compound  symmetry  functional  remark  result
orthorhombic TeSeO$_{4}$  Ima2  r²SCANh  -  net moment per formula unit 0.00 μB
tetragonal VAu$_{4}$  I4/m  r2SCAN  -  total magnetic moment 0.00 μB/formula unit
tetragonal Cr$_{2}$RuIr$_{5}$  I4/mmm  PBEsol  another spin order may be lower  net moment 1.89 μB/formula unit
Sc6CrIr5  Immm  LDA  another spin order may be lower  magnetic moment 2.83 μB/formula unit
LiZr4N5  I4/m  r2SCAN  -  magnetic moment 0.00 μB/formula unit
trigonal HgMnTe$_{2}$  P$\bar{3}$m1  HSEsol  another spin order may be lower  total spin moment per formula unit 3.11 μB
AcTaO4  Cmc21  HSE06  -  magnetic moment per formula unit 0.00 μB
triclinic KMnMo$_{2}$O$_{8}$  P$\bar{1}$  r²SCAN+U  -  net magnetic moment 0.00 μB per formula unit
YPdGe2  Cmcm  r²SCAN+rVV10  -  total magnetic moment 0.00 μB per formula unit
BaRhP  P213  r²SCAN+rVV10  -  total magnetic moment per formula unit 0.00 μB
orthorhombic CsUTiTe$_{5}$  Pmma  BEEF-vdW  other calculations of this phase find no net moment  magnetic moment 1.95 μB per formula unit
Sc14ZrTi  Amm2  r2SCAN  -  net moment 7.39 μB/formula unit
trigonal BaMn$_{2}$SbBi  P3m1  RPBE  -  magnetic moment 0.02 μB per formula unit
orthorhombic Ca$_{3}$GeO  Pnma  PBE  -  net moment per formula unit 0.00 μB
monoclinic KOH  P2$_{1}$/c  r2SCAN  -  total magnetic moment 0.00 μB per formula unit
C15 ZrMo2  Fd-3m  HSE06+D3  -  total spin moment 0.00 μB per formula unit